DFT results

Within r2SCAN+rVV10, Sr2EuTe3 (space group P-3m1) is found to have a cell volume V (Z = 1) of 217.6 Å³.
Within PET-OMat-S (machine-learned potential), Ti4NiCu (space group P4/mmm) is found to have a cell volume V of 90.27 Å³ and a number of atoms in the cell of 6.
Within DFT-PBE, Nb3Ni20C6 (space group Fm-3m) is found to have a cell volume V of 1161 Å³ and a number of atoms in the cell of 116.
SnVS4 (space group P-3m1) was studied in rVV10, where its cell volume V (Z = 1) equals 125.2 Å³ and its volume per atom equals 20.86 Å³.
Within DFT-PBEsol, SnSi5C2 (space group Pmm2) is found to have a cell volume V of 115.7 Å³ and a number of atoms in the cell of 8.
Na4Sc3VO8 (space group R-3m) was studied in r2SCAN+U, where its cell volume V (hexagonal axes) equals 544.8 Å³ and its number of atoms in the cell equals 48.
α-BaZn2As2 was studied in rev-vdW-DF2, where its cell volume V equals 463.4 Å³ and its number of atoms in the cell equals 20.
elpasolite cesium sodium scandium chloride was studied in DFT-PBEsol, where its cell volume V equals 1131 Å³, its number of formula units Z equals 4 and its volume per atom equals 28.26 Å³.
Cu4ZnFeGe2S8 (space group Amm2) was studied in DFT-r2SCAN, where its cell volume V equals 590.7 Å³, its number of formula units Z equals 2 and its volume per atom equals 18.46 Å³.
Within DFT-r2SCAN, PbSn2Te2Se (space group C2) is found to have a cell volume V (Z = 4) of 769.7 Å³.
Within DFT-r2SCAN, CsRbH2Po2 (space group Amm2) is found to have a cell volume V of 432.1 Å³, a number of atoms in the cell of 12 and a volume per atom of 36.01 Å³.
Within r2SCAN+U, La2CuMnO6 (space group C2/m) is found to have a cell volume V (20 atoms) of 236.0 Å³.
cubic zinc(II) sulfide was studied in DFT-PBE, where its cell volume V equals 161.6 Å³ and its number of formula units Z equals 4.
Cu2HfGa (space group P63/mmc) was studied in r2SCAN+rVV10, where its cell volume V (8 atoms) equals 117.4 Å³.
Within DFT-r2SCAN, ScBiIn2O6 (space group P-6m2) is found to have a cell volume V of 282.4 Å³ and a number of atoms in the cell of 20.
Y2Ni16Ga (space group R3m) was studied in DFT-r2SCAN, where its cell volume V (hexagonal axes, Z = 3) equals 705.1 Å³.
LaIr2Sb2 (space group P4/nmm) was studied in DFT-r2SCAN, where its cell volume V (Z = 2) equals 219.1 Å³.
NaHf2Ta2Al13Si (space group P4/nmm) was studied in DFT-r2SCAN, where its cell volume V equals 639.9 Å³ and its number of formula units Z equals 2.
hR24-tungsten triboride was studied in DFT-r2SCAN, where its cell volume V (hexagonal axes) equals 219.4 Å³, its number of atoms in the cell equals 24 and its volume per atom equals 9.140 Å³.
Within DFT-PBEsol, InTiF4 (space group P-43m) is found to have a cell volume V (6 atoms) of 131.9 Å³ and a volume per atom of 21.98 Å³.
Within DFT-PBE, cesium hexachlorotantalate(V) (space group R-3) is found to have a cell volume V (hexagonal axes) of 812.9 Å³ and a number of atoms in the cell of 24.
Within SCAN, theta-copper dialuminide (space group I4/mcm) is found to have a cell volume V (12 atoms) of 170.9 Å³.
Within DFT-PBE, Sr2Pt (space group Pa-3) is found to have a cell volume V of 424.6 Å³, a number of formula units Z of 4 and a volume per atom of 35.38 Å³.
Within revPBE, rhombohedral germanium monotelluride is found to have a cell volume V (hexagonal axes, 6 atoms) of 175.3 Å³.
Rh4Fe (space group R-3m) was studied in PET-OMat-S (machine-learned potential), where its cell volume V (hexagonal axes) equals 205.4 Å³ and its number of atoms in the cell equals 15.
Mg4PdSn2 (space group Cmmm) was studied in DFT-r2SCAN, where its cell volume V equals 303.2 Å³ and its number of formula units Z equals 2.
cubic germanium monoselenide was studied in DFT-PBEsol, where its cell volume V equals 171.2 Å³ and its number of formula units Z equals 4.
Within r2SCAN+rVV10, Cs4CrSiP4 (space group P-1) is found to have a cell volume V (Z = 2) of 645.2 Å³.
Within DFT-PBEsol, Ta2Pd (space group I4/mcm) is found to have a cell volume V of 203.9 Å³ and a number of atoms in the cell of 12.
Hf2NbHS6 (space group P6_3/mmc) was studied in r2SCAN+D4, where its cell volume V (20 atoms) equals 391.8 Å³ and its volume per atom equals 19.59 Å³.
Within r2SCAN+rVV10, CuNi4Se5 (space group Cmcm) is found to have a cell volume V of 638.0 Å³ and a number of formula units Z of 4.
tetramanganese nitride (space group P-43m) was studied in PET-OMat-S (machine-learned potential), where its cell volume V equals 55.79 Å³, its number of atoms in the cell equals 5 and its volume per atom equals 11.16 Å³.